Calculated properties

crystal  space group  theory  remark  result
BBiGa2O6  C2/c  HSE06  -  optical permittivity ε_opt 3.89; refractive index 1.97; birefringence δ 0.089; reflectance in the transparent region below the gap 0.107; electronic polarizability volume 14.1 Å³ per formula unit
La2O6RhSc  P2_1/c  r2SCAN  -  elastic stiffness C46 -2.1 GPa
amorphous B60C17N15H8 at 2.468 g/cm³  -  r2SCAN  a learned potential made the glass  static relative permittivity ε_r 10.675
Ba2F2S3Sn  Pnma  r2SCAN  -  calculated lowest direct energy gap with spin–orbit effects 2.75 eV